| Compound | Symmetry | Functional | Result |
|---|---|---|---|
| BaBe2P2 | I4/mmm | LAK | calculated density 3.91 g/cm^3; energy relative to competing phases -145 meV atom⁻¹ |
| C20H11N3 | P-1 | r2SCAN+rVV10 | density of states effective mass for electrons 5.3 m₀; electron effective density of states (Nc) at 300 K 3.1e+20 per cm³; gap to the next-higher conduction band 0.21 eV; mh* 5.8 m₀; density-of-states mass md* for holes 4.7 m₀; effective density of states in the valence band at 300 K 2.6e+20 per cm³ |